Simulation summary

When hole-type charge carriers in lithium tantalate (LiTaO3) (Pnma) is calculated with r2SCAN+SOC, the Seebeck coefficient at 300 K (doping 1e+18 per cm³) is 694 μV/K, the Seebeck coefficient at 300 K (doping 1e+19 per cm³) is 497 μV/K, the Seebeck coefficient at 300 K (doping 1e+20 per cm³) is 304 μV/K and the Seebeck coefficient at 300 K (doping 1e+21 per cm³) is 141 μV/K.
We ran r2SCAN+SOC on hole-type charge carriers in ZnHfN2 (I41/amd) and found that its Seebeck coefficient at 300 K (doping 1e+18 per cm³) is 564 μV/K, its Seebeck coefficient at 300 K (doping 1e+19 per cm³) is 367 μV/K, its Seebeck coefficient at 300 K (doping 1e+20 per cm³) is 181 μV/K and its Seebeck coefficient at 300 K (doping 1e+21 per cm³) is 53 μV/K.
When hole-type charge carriers in Sr3Cu2Sc2O5S2 (I4/mmm) is calculated with r2SCAN+SOC, the Seebeck coefficient at 300 K (doping 1e+18 per cm³) is 625 μV/K, the Seebeck coefficient at 300 K (doping 1e+19 per cm³) is 427 μV/K, the Seebeck coefficient at 300 K (doping 1e+20 per cm³) is 234 μV/K and the Seebeck coefficient at 300 K (doping 1e+21 per cm³) is 61 μV/K.
We ran HSE06+SOC on hole-type charge carriers in BTe (R-3m) and found that its Seebeck coefficient at 300 K (doping 1e+18 per cm³) is 480 μV/K, its Seebeck coefficient at 300 K (doping 1e+19 per cm³) is 286 μV/K, its Seebeck coefficient at 300 K (doping 1e+20 per cm³) is 109 μV/K and its Seebeck coefficient at 300 K (doping 1e+21 per cm³) is 20 μV/K.
We ran HSE06+SOC on negative charge carriers (e⁻) in Sr6Y2Ga4O15 (C2) and found that its Seebeck coefficient at 300 K (doping 1e+18 per cm³) is -378 μV/K, its Seebeck coefficient at 300 K (doping 1e+19 per cm³) is -190 μV/K and its Seebeck coefficient at 300 K (doping 1e+20 per cm³) is -57 μV/K.
When hole-type charge carriers in 6H-silicon carbide is calculated with r2SCAN+SOC, the Seebeck coefficient at 300 K (doping 1e+18 per cm³) is 608 μV/K, the Seebeck coefficient at 300 K (doping 1e+19 per cm³) is 410 μV/K, the Seebeck coefficient at 300 K (doping 1e+20 per cm³) is 215 μV/K and the Seebeck coefficient at 300 K (doping 1e+21 per cm³) is 58 μV/K.
When hole-type charge carriers in ordered Mg0.5Zn0.5O (R-3m) is calculated with HSE06+SOC, the Seebeck coefficient at 300 K (doping 1e+18 per cm³) is 691 μV/K, the Seebeck coefficient at 300 K (doping 1e+19 per cm³) is 494 μV/K, the Seebeck coefficient at 300 K (doping 1e+20 per cm³) is 302 μV/K and the Seebeck coefficient at 300 K (doping 1e+21 per cm³) is 164 μV/K.
We ran r2SCAN+SOC on electrons in YRhTe (F-43m) (remark: The undoped crystal's own electrons and holes change the coefficient by 10 μV/K or more up to 10¹⁸ per cm³ at 600 K and up to 10¹⁹ at 900 K, and the second set's often at heavier doping and lower temperature too. Those values hang on the gap, and on giving electrons and holes the same relaxation time. r2SCAN usually makes a gap too narrow. HSE06 gives these bands a gap of 0.79 eV) and found that its Seebeck coefficient at 300 K (doping 1e+18 per cm³) is -292 μV/K, its Seebeck coefficient at 300 K (doping 1e+19 per cm³) is -140 μV/K, its Seebeck coefficient at 300 K (doping 1e+20 per cm³) is -124 μV/K and its Seebeck coefficient at 300 K (doping 1e+21 per cm³) is -47 μV/K.
We ran r2SCAN+SOC on hole-type charge carriers in scheelite-type potassium perrhenate (remark: The holes are so heavy that they may hop rather than move in bands, which the calculation assumes) and found that its Seebeck coefficient at 300 K (doping 1e+18 per cm³) is 797 μV/K, its Seebeck coefficient at 300 K (doping 1e+19 per cm³) is 599 μV/K, its Seebeck coefficient at 300 K (doping 1e+20 per cm³) is 402 μV/K and its Seebeck coefficient at 300 K (doping 1e+21 per cm³) is 215 μV/K.
We ran HSE06+SOC on hole-type charge carriers in Na2S4O6·2H2O (C2) and found that its Seebeck coefficient at 300 K (doping 1e+18 per cm³) is 700 μV/K, its Seebeck coefficient at 300 K (doping 1e+19 per cm³) is 501 μV/K, its Seebeck coefficient at 300 K (doping 1e+20 per cm³) is 302 μV/K and its Seebeck coefficient at 300 K (doping 1e+21 per cm³) is 99 μV/K.
We ran r2SCAN+SOC on negative charge carriers (e⁻) in BaCaMgTe3 (Cmcm) and found that its Seebeck coefficient at 300 K (doping 1e+18 per cm³) is -395 μV/K, its Seebeck coefficient at 300 K (doping 1e+19 per cm³) is -205 μV/K and its Seebeck coefficient at 300 K (doping 1e+20 per cm³) is -65 μV/K.
We ran r2SCAN+SOC on negative charge carriers (e⁻) in FeSi4P4 (P1) (remark: The undoped crystal's own electrons and holes change the coefficient by 10 μV/K or more up to 10¹⁸ per cm³ at 900 K, and the second set's often at heavier doping and lower temperature too. Those values hang on the gap, and on giving electrons and holes the same relaxation time. r2SCAN usually makes a gap too narrow. HSE06 gives these bands a gap of 1.76 eV) and found that its Seebeck coefficient at 300 K (doping 1e+18 per cm³) is -548 μV/K, its Seebeck coefficient at 300 K (doping 1e+19 per cm³) is -352 μV/K, its Seebeck coefficient at 300 K (doping 1e+20 per cm³) is -171 μV/K and its Seebeck coefficient at 300 K (doping 1e+21 per cm³) is -51 μV/K.
We ran r2SCAN+SOC on negative charge carriers (e⁻) in Sn5O6 (P21/c) and found that its Seebeck coefficient at 300 K (doping 1e+18 per cm³) is -512 μV/K, its Seebeck coefficient at 300 K (doping 1e+19 per cm³) is -316 μV/K, its Seebeck coefficient at 300 K (doping 1e+20 per cm³) is -137 μV/K and its Seebeck coefficient at 300 K (doping 1e+21 per cm³) is -39 μV/K.
We ran r2SCAN+SOC on electrons in Mg4ZnO5 (C2/m) and found that its Seebeck coefficient at 300 K (doping 1e+18 per cm³) is -360 μV/K, its Seebeck coefficient at 300 K (doping 1e+19 per cm³) is -174 μV/K and its Seebeck coefficient at 300 K (doping 1e+20 per cm³) is -50 μV/K.
We ran r2SCAN+SOC on electrons in AlF3 (P4/mbm) and found that its Seebeck coefficient at 300 K (doping 1e+18 per cm³) is -423 μV/K, its Seebeck coefficient at 300 K (doping 1e+19 per cm³) is -229 μV/K and its Seebeck coefficient at 300 K (doping 1e+20 per cm³) is -73 μV/K.
We ran HSE06+SOC on hole-type charge carriers in Sb2Te5 (C2/m) and found that its Seebeck coefficient at 300 K (doping 1e+18 per cm³) is 425 μV/K, its Seebeck coefficient at 300 K (doping 1e+19 per cm³) is 232 μV/K and its Seebeck coefficient at 300 K (doping 1e+20 per cm³) is 81 μV/K.
We ran HSE06+SOC on negative charge carriers (e⁻) in niobium sesquioxide (Nb2O3) (C2/c) and found that its Seebeck coefficient at 300 K (doping 1e+18 per cm³) is 1 μV/K, its Seebeck coefficient at 300 K (doping 1e+19 per cm³) is 1 μV/K, its Seebeck coefficient at 300 K (doping 1e+20 per cm³) is 1 μV/K and its Seebeck coefficient at 300 K (doping 1e+21 per cm³) is -2 μV/K.
When hole-type charge carriers in Ag2HgGeTe2S2 (C2) is calculated with r2SCAN+SOC (remark: The undoped crystal's own electrons and holes change the coefficient by 10 μV/K or more up to 10¹⁹ per cm³ at 600 K and up to 10²⁰ at 900 K, and the second set's often at heavier doping and lower temperature too. Those values, of which some even have their sign reversed, hang on the gap, and on giving electrons and holes the same relaxation time. r2SCAN usually makes a gap too narrow. HSE06 gives these bands a gap of 0.75 eV), the Seebeck coefficient at 300 K (doping 1e+18 per cm³) is 428 μV/K, the Seebeck coefficient at 300 K (doping 1e+19 per cm³) is 251 μV/K, the Seebeck coefficient at 300 K (doping 1e+20 per cm³) is 156 μV/K and the Seebeck coefficient at 300 K (doping 1e+21 per cm³) is 77 μV/K.
We ran r2SCAN+SOC on hole-type charge carriers in CdIn2SnAs4 (I-42m) (remark: The undoped crystal's own electrons and holes change the coefficient by 10 μV/K or more up to 10¹⁹ per cm³ at 300 K, up to 10¹⁹ at 600 K and up to 10²⁰ at 900 K, and the second set's often at heavier doping and lower temperature too. Those values, of which some even have their sign reversed, hang on the gap, and on giving electrons and holes the same relaxation time. r2SCAN usually makes a gap too narrow. HSE06 gives these bands a gap of 0.30 eV) and found that its Seebeck coefficient at 300 K (doping 1e+18 per cm³) is 28 μV/K, its Seebeck coefficient at 300 K (doping 1e+19 per cm³) is 219 μV/K, its Seebeck coefficient at 300 K (doping 1e+20 per cm³) is 102 μV/K and its Seebeck coefficient at 300 K (doping 1e+21 per cm³) is 42 μV/K.
We ran r2SCAN+SOC on hole-type charge carriers in wolframite-type indium vanadate (P2/c) and found that its Seebeck coefficient at 300 K (doping 1e+18 per cm³) is 615 μV/K, its Seebeck coefficient at 300 K (doping 1e+19 per cm³) is 418 μV/K, its Seebeck coefficient at 300 K (doping 1e+20 per cm³) is 237 μV/K and its Seebeck coefficient at 300 K (doping 1e+21 per cm³) is 105 μV/K.
When negative charge carriers (e⁻) in antimony(III) oxide (Sb2O3) (Pccn) is calculated with HSE06+SOC, the Seebeck coefficient at 300 K (doping 1e+18 per cm³) is -434 μV/K, the Seebeck coefficient at 300 K (doping 1e+19 per cm³) is -250 μV/K, the Seebeck coefficient at 300 K (doping 1e+20 per cm³) is -108 μV/K and the Seebeck coefficient at 300 K (doping 1e+21 per cm³) is -29 μV/K.
When negative charge carriers (e⁻) in tricalcium uranate (Ca3UO6) (R-3) is calculated with HSE06+SOC (remark: The electrons are so heavy that they may hop rather than move in bands, which the calculation assumes), the Seebeck coefficient at 300 K (doping 1e+18 per cm³) is -794 μV/K, the Seebeck coefficient at 300 K (doping 1e+19 per cm³) is -595 μV/K, the Seebeck coefficient at 300 K (doping 1e+20 per cm³) is -396 μV/K and the Seebeck coefficient at 300 K (doping 1e+21 per cm³) is -193 μV/K.
We ran HSE06+SOC on holes in Rb3ScF6 (Fm-3m) (remark: The holes are so heavy that they may hop rather than move in bands, which the calculation assumes) and found that its Seebeck coefficient at 300 K (doping 1e+18 per cm³) is 868 μV/K, its Seebeck coefficient at 300 K (doping 1e+19 per cm³) is 670 μV/K, its Seebeck coefficient at 300 K (doping 1e+20 per cm³) is 472 μV/K and its Seebeck coefficient at 300 K (doping 1e+21 per cm³) is 273 μV/K.
We ran HSE06+SOC on hole-type charge carriers in Sr3Al2MoO9 (P-3m1) and found that its Seebeck coefficient at 300 K (doping 1e+18 per cm³) is 591 μV/K, its Seebeck coefficient at 300 K (doping 1e+19 per cm³) is 396 μV/K, its Seebeck coefficient at 300 K (doping 1e+20 per cm³) is 222 μV/K and its Seebeck coefficient at 300 K (doping 1e+21 per cm³) is 125 μV/K.
We ran HSE06+SOC on hole-type charge carriers in ordered Mg0.5Zn0.5Se (I-42d) and found that its Seebeck coefficient at 300 K (doping 1e+18 per cm³) is 541 μV/K, its Seebeck coefficient at 300 K (doping 1e+19 per cm³) is 345 μV/K, its Seebeck coefficient at 300 K (doping 1e+20 per cm³) is 164 μV/K and its Seebeck coefficient at 300 K (doping 1e+21 per cm³) is 54 μV/K.
We ran HSE06+SOC on negative charge carriers (e⁻) in zinc blende gallium(III) nitride (F-43m) and found that its Seebeck coefficient at 300 K (doping 1e+18 per cm³) is -285 μV/K, its Seebeck coefficient at 300 K (doping 1e+19 per cm³) is -115 μV/K and its Seebeck coefficient at 300 K (doping 1e+20 per cm³) is -30 μV/K.
When hole-type charge carriers in Ba3Sc2TeO9 (P63mc) is calculated with HSE06+SOC, the Seebeck coefficient at 300 K (doping 1e+18 per cm³) is 603 μV/K, the Seebeck coefficient at 300 K (doping 1e+19 per cm³) is 407 μV/K, the Seebeck coefficient at 300 K (doping 1e+20 per cm³) is 230 μV/K and the Seebeck coefficient at 300 K (doping 1e+21 per cm³) is 120 μV/K.
We ran HSE06+SOC on negative charge carriers (e⁻) in barium gallate (BaGa2O4) (Cc) and found that its Seebeck coefficient at 300 K (doping 1e+18 per cm³) is -373 μV/K, its Seebeck coefficient at 300 K (doping 1e+19 per cm³) is -186 μV/K and its Seebeck coefficient at 300 K (doping 1e+20 per cm³) is -55 μV/K.
When negative charge carriers (e⁻) in apatite-type Ba10(PO4)6S is calculated with HSE06+SOC, the Seebeck coefficient at 300 K (doping 1e+18 per cm³) is -524 μV/K, the Seebeck coefficient at 300 K (doping 1e+19 per cm³) is -329 μV/K, the Seebeck coefficient at 300 K (doping 1e+20 per cm³) is -154 μV/K and the Seebeck coefficient at 300 K (doping 1e+21 per cm³) is -33 μV/K.
When holes in Rh2MoO6 (P42/mnm) is calculated with HSE06+SOC, the Seebeck coefficient at 300 K (doping 1e+18 per cm³) is 708 μV/K, the Seebeck coefficient at 300 K (doping 1e+19 per cm³) is 510 μV/K, the Seebeck coefficient at 300 K (doping 1e+20 per cm³) is 315 μV/K and the Seebeck coefficient at 300 K (doping 1e+21 per cm³) is 141 μV/K.
We ran HSE06+SOC on hole-type charge carriers in ordered Ba0.8Sr0.2Te (R-3m) and found that its Seebeck coefficient at 300 K (doping 1e+18 per cm³) is 469 μV/K, its Seebeck coefficient at 300 K (doping 1e+19 per cm³) is 274 μV/K, its Seebeck coefficient at 300 K (doping 1e+20 per cm³) is 100 μV/K and its Seebeck coefficient at 300 K (doping 1e+21 per cm³) is 34 μV/K.
When hole-type charge carriers in BaAg2GeSe3S (P1) is calculated with r2SCAN+SOC (remark: The undoped crystal's own electrons and holes change the coefficient by 10 μV/K or more up to 10¹⁹ per cm³ at 900 K, and the second set's often at heavier doping and lower temperature too. Those values hang on the gap, and on giving electrons and holes the same relaxation time. r2SCAN usually makes a gap too narrow. HSE06 gives these bands a gap of 1.13 eV), the Seebeck coefficient at 300 K (doping 1e+18 per cm³) is 381 μV/K, the Seebeck coefficient at 300 K (doping 1e+19 per cm³) is 193 μV/K and the Seebeck coefficient at 300 K (doping 1e+20 per cm³) is 60 μV/K.